DFT results

r2SCAN gives Ga3OsU (Pnma, No. 62) a density of 11.23 g/cm³, an energy above competing phases of 130 meV/atom, a cohesive energy of 4.72 eV/atom and a states at Fermi level of 0.44 per eV per atom.
PBEsol gives chalcopyrite silver aluminum ditelluride (uniaxial strain ∥ [110]: -0.8%) an energy relative to the unstrained cell of 0.296 meV/atom and a uniaxial stress, positive in tension of -0.396 GPa.
r2SCAN gives a neutral vacancy on the yttrium sublattice in monoclinic MoO6Y2 (4e (0, 0.64, 0.25), Y-rich environment) a unrelaxed formation energy of 15.04 eV and a change of net moment of 1 μB.
r2SCAN+U gives CsTiF4 (P4/nmm) an electron mass (in the ab plane) of 23 m_e.
r2SCAN predicts that the niobium diantimonide (10-1) surface (C2/m, No. 12) (Sb-terminated, with Sb and Nb beneath) has a tensile surface stress averaged over directions of 1.4 N/m.
r2SCAN predicts that Ga2PdRu (Fm-3m, No. 225) has a nearest neighbours (Pd–Ga) of 2.62 Å and a nearest neighbours (Ru–Ga) of 2.62 Å.
r2SCAN gives B4MoU (Cmmm, No. 65) a mean Bader charge (U) of 1.63 e, a mean Bader charge (Mo) of 0.72 e and a mean Bader charge (B) of -0.59 e.
r2SCAN gives O3PdZr (P2_1/m, No. 11) a density of 5.75 g/cm³, an energy above competing phases of 347 meV/atom and a cohesive energy of 5.79 eV/atom.
r2SCAN+rVV10 predicts that CsNpTe2 (P6_3/mmc, No. 194) has a mean electron effective mass of 0.45 electron masses.
vdW-DF3-opt2 predicts that ruthenium diselenide (Pa-3, No. 205) has a calculated band gap of 0.18 eV. In experiments on it, the optical gap is 1.0 eV (pyrite, polycrystal).
r2SCAN predicts that a neutral vacancy on the arsenic sublattice in wurtzite gallium monoarsenide (under arsenic-rich conditions) has a unrelaxed formation energy of 4.02 eV.
r2SCAN+U predicts that Cr3Fe3Li4O16Sn2 (P1, No. 1) has a calculated least direct gap of 0.57 eV and a calculated band gap with spin-orbit coupling of 0.57 eV.
HSE06 predicts that TiMo2Al2 (P4/mbm) has a formation energy of -0.30 eV per atom.
r2SCAN+U predicts that Cr2GdK2O8Rb (C2, No. 5) has an electron mass (at 5° from the normal to the bc plane) of 5.7 m_e, an electron mass (at 5° from c) of 10 m_e and an electron mass (along b) of 12 m_e.
r2SCAN+rVV10 gives Ga2O5Se (C2/m, No. 12) a density of 5.11 g/cm³, an energy above competing phases of 15 meV/atom and a cohesive energy of 4.49 eV/atom.
r2SCAN+rVV10 gives palmierite-type Sr3V2O8 (01-12) covered by rhombohedral LaAlO3 (10-14) a work of separation of 1.54 J/m², a shortest distance across of 2.08 Å and an interface dipole of 0.641 eV.
HSE06, as a correction to r2SCAN+rVV10 predicts that the O9ScV3 (10-2) surface (P2_1, No. 4) has a surface ionisation energy by HSE06 of 8.66 eV and a surface electron affinity by HSE06 at the most stable face of 5.58 eV.
rVV10 gives AgBrCl (Cm, No. 8) a formation energy of -0.52 eV per atom.
r2SCAN+rVV10 predicts that HgBr2·H2O (Cmc2_1, No. 36) has an energy above hull of 81 meV/atom, a cohesive energy of 2.59 eV/atom, a density of 4.55 g/cm³ and a formation energy with spin-orbit coupling of -0.721 eV/atom.
Boltzmann equation in r2SCAN predicts that Nd3O14PbSn3Ta (P3_121, No. 152) (temperature: 300) has a mean width of the phonons, as a share of their frequency, in r2SCAN at 300 K of 3.8 % and a share of the lattice thermal conductivity that is tunnelling between modes at 300 K by the Boltzmann equation in r2SCAN of 43.00 %.
r2SCAN gives TiZn2 (Fd-3m, No. 227) an interband ε2 (3 eV) of 11 and an interband ε2 (5 eV) of 15.
r2SCAN with HSE06 band edges predicts that the tin self-interstitial in dicalcium stannate (Pbam, No. 55) (growth conditions most conducive to defect formation) (remark: further charges may be stable) has a formation energy with Fermi level in mid gap of 3.34 eV.
r2SCAN+rVV10 shifted to the HSE06 gap gives CsPbS4V (P2_1/m, No. 11) a calculated onset above band gap of 0.16 eV, an onset of direct absorption at 10 per μm of 2.78 eV, a direct absorption at 589 nm of 0.00 per μm and an efficiency of an ideal solar cell 0.5 μm thick by direct absorption of 9.5 %.
r2SCAN+rVV10 gives CsCuSe2TeZr (Cmcm, No. 63) a field gradient Vzz (Cs) of -7.47 ×10²¹ V/m², a field gradient's asymmetry (Cs) of 0.63, a quadrupole coupling size (Cs) of 0.620 MHz, a highest NQR line (Cs) of 0.127 MHz, a field gradient Vzz (Cu) of -0.64 ×10²¹ V/m² and a field gradient's asymmetry (Cu) of 0.05.